DFT results

HfTiNiRh (F-43m) was studied in r²SCAN (remark: metallic, and in good metals electrons carry most of the heat), where its longitudinal speed of sound equals 4.35 km/s and its minimal lattice thermal conductivity (k_min) equals 0.64 W/(m K). Within r²SCAN, V14MoIr (P4/mmm) (remark: metallic, and in good metals electrons carry most of the heat) is found to have a longitudinal speed of sound of 5.82 km/s, a transverse sound velocity of 2.45 km/s, an average sound velocity of 2.77 km/s, a characteristic Debye temperature Θ of 348 K and a minimal lattice thermal conductivity (k_min) of 1.1 W/(m K).